Simulation summary

rhodochrosite (CMnO3) [R-3c, No. 167]
functional: r²SCAN+U+rVV10
volume of the conventional unit cell (hexagonal axes): 306.0 Å³
number of atoms in the cell: 30

C3Ge3Si5Zr [P3m1, No. 156]
functional: DFT (PBEsol)
volume of the conventional unit cell: 175.5 Å³
number of atoms in the cell: 12
volume per atom: 14.62 Å³

InUCl6 [R-3]
functional: r²SCAN+U
volume of the conventional unit cell (hexagonal axes, 24 atoms): 784.6 Å³
volume per atom: 32.69 Å³

LuMoO4 [C2/c]
functional: r²SCAN+U
volume of the conventional unit cell (24 atoms): 281.8 Å³

NbO4Sb [Cmc21, No. 36]
functional: DFT (PBEsol)
volume of the conventional unit cell (24 atoms): 330.1 Å³

BrCl2LaY [C2/m, No. 12]
functional: r2SCAN meta-GGA
volume of the conventional unit cell (Z = 4): 591.6 Å³

magnesium gold fluoride (MgAu2F8) [P21/c, No. 14]
functional: r²SCAN+rVV10
volume of the conventional unit cell (22 atoms): 292.8 Å³
volume per atom: 13.31 Å³

Hf2PtSe4Te2 [Cm, No. 8]
functional: rVV10
volume of the conventional unit cell (Z = 2): 476.3 Å³